{"formula": "NaO15V6", "sg": "P-1", "xc": "r2SCAN meta-GGA", "remark": "the magnetic order is undecided", "total magnetic moment [μB per formula unit]": 1.00}